Calculations on Mg on the In site in calcite-type InBO$_3$ (in the growth that favours it most) with r²SCAN with HSE06 band edges (remark: further charges may be stable) yield a ΔE$_f$(q = 0) with the Fermi energy at the VBM of 1.58 eV and a ΔE$_f$(q = -1) with the Fermi energy at the VBM of 2.81 eV.